According to r2SCAN, Np₂TcIr₃P₄ (P4̄m2, #115) has a PDOS(E_F) of neptunium 6d orbitals per eV per atom of Np of 0.36, a PDOS(E_F) of neptunium 5f orbitals per eV per atom of Np of 0.43, a PDOS(E_F) of technetium 4d orbitals per eV per atom of Tc of 0.58, a PDOS(E_F) of iridium 5d orbitals per eV per atom of Ir of 0.19 and a PDOS(E_F) of phosphorus 3p orbitals per eV per atom of P of 0.13.